DFT results

CsCuF4 (space group No. 127) by r2SCAN meta-GGA => net moment per formula unit 0.00 μB
O8W2Zr (space group No. 15) by r2SCAN+rVV10 => net moment per formula unit 0.00 μB
antiperovskite CTi3Tl by r2SCAN meta-GGA => net moment per formula unit 0.00 μB
Sr2RuSnO6 (space group P4/mmm) by DFT (PBE) (remark: doubtful; another spin order may be lower) => net moment per formula unit 1.51 μB
AsBiO4 (space group No. 88) by r2SCAN+D4 => net moment per formula unit 0.00 μB
NaSn2O2F5 (space group C2/m) by r2SCAN+rVV10 => net moment per formula unit 0.00 μB
BaH5LiNa2 (space group No. 140) by r2SCAN meta-GGA => net moment per formula unit 0.00 μB
Al2BaMgO12Sc2Si2 (space group No. 5) by r2SCAN meta-GGA => net moment per formula unit 0.00 μB
NbTi2Tl (space group No. 123) by r2SCAN meta-GGA => net moment per formula unit 0.00 μB
Fe2Ge2Tb (space group No. 139) by r2SCAN meta-GGA (remark: 4f moments left out) => net moment per formula unit 5.28 μB
O7Tl2W2 (space group No. 14) by r2SCAN+U+rVV10 => net moment per formula unit 0.00 μB
Mo6Na2S3Se3 (space group No. 11) by r2SCAN+rVV10 => net moment per formula unit 0.00 μB